Within GFN1-xTB (tight binding), NbSi3CGe3 [Pmm2] is found to have a volume of the unit cell of 158.4 Å³ and a number of formula units Z of 1.
PtCu6Ga [Fm-3m] was studied in r2SCAN, where its volume of the unit cell (Z = 4) equals 396.8 Å³.
Within PET-MAD-S 1.6 (machine-learned potential), Ca2LaInSi [I4mm] is found to have a volume of the unit cell (Z = 2) of 288.1 Å³.
ZnCl2 [Pna21] was studied in r2SCAN, where its volume of the unit cell (Z = 4) equals 309.6 Å³.
Within PET-OMat-S (machine-learned potential), the palladium aluminum oxide PdAl2O4 [Fd-3m, #227] is found to have a volume of the unit cell of 600.3 Å³ and a number of formula units Z of 8.
the Zr-Cu-Ni-Ga compound ZrCu2Ni2Ga [Imm2, #44] was studied in r2SCAN, where its volume of the unit cell (Z = 2) equals 158.3 Å³ and its volume per atom equals 13.19 Å³.
Within r2SCAN, RbCa2Nb3O10 [P4/mmm] is found to have a volume of the unit cell (Z = 1) of 229.9 Å³.
Within r²SCAN+rVV10, CCl6Gd4 [Pbam, #55] is found to have a volume of the unit cell of 609.2 Å³ and a number of atoms in the cell of 22.
Within MACE-MPA-0 (machine-learned potential), the Mg-Hf-Ni compound Mg3HfNi4 [P4/mmm, #123] is found to have a volume of the unit cell (Z = 1) of 118.8 Å³.
Within HSE06, rutile GeO2 [P42/mnm] is found to have a volume of the unit cell of 55.62 Å³ and a number of atoms in the cell of 6.
Within r2SCAN, the V-Ni-Pt compound V2NiPt3 [Cmmm, #65] is found to have a volume of the unit cell of 167.2 Å³, a number of formula units Z of 2 and a volume per atom of 13.93 Å³.
Within r2SCAN, the Li-Au-Sn compound LiAu2Sn [Fm-3m, #225] is found to have a volume of the unit cell of 289.4 Å³ and a number of atoms in the cell of 16.
Within PBE, CdCuSn2O6 [R3] is found to have a volume of the unit cell (hexagonal axes) of 377.5 Å³ and a number of formula units Z of 3.
Na4Ni3O10Sb2 [C2/m, #12] was studied in r²SCAN+U, where its volume of the unit cell (38 atoms) equals 434.7 Å³.
Within PBEsol, rock-salt MgSe [Fm-3m] is found to have a volume of the unit cell of 161.9 Å³ and a number of formula units Z of 4.
AuCuIn2Se4 [I-4] was studied in HISS+SOC, where its volume of the unit cell (Z = 2) equals 411.0 Å³.
AlAs3Ga4P2 [I-4m2, #119] was studied in r2SCAN, where its volume of the unit cell equals 434.9 Å³ and its number of formula units Z equals 2.
C6PbSi5 [P3m1, #156] was studied in PET-MAD-S 1.6 (machine-learned potential), where its volume of the unit cell equals 139.2 Å³, its number of atoms in the cell equals 12 and its volume per atom equals 11.60 Å³.
Within rev-vdW-DF2, Br2CdO2Sn [P4mm, #99] is found to have a volume of the unit cell (6 atoms) of 117.3 Å³ and a volume per atom of 19.55 Å³.
MgAgAs-type AuScSn was studied in WC, where its volume of the unit cell (12 atoms) equals 266.2 Å³.
Within r2SCAN, Hf4Al3C6 [P63/mmc] is found to have a volume of the unit cell of 311.5 Å³, a number of formula units Z of 2 and a volume per atom of 11.98 Å³.
Within PET-OMat-S (machine-learned potential), the Ti-Mo-Co compound Ti2Mo5Co [Pmmm, #47] is found to have a volume of the unit cell (8 atoms) of 121.3 Å³ and a volume per atom of 15.16 Å³.
Within r²SCAN+D3(BJ), the calcium aluminum nitride Ca2AlN4 [I4/mmm, #139] is found to have a volume of the unit cell (Z = 2) of 172.4 Å³.
the lutetium titanium oxide Lu4Ti3O12 [P-1, #2] was studied in r2SCAN, where its volume of the unit cell (Z = 1) equals 222.1 Å³ and its volume per atom equals 11.69 Å³.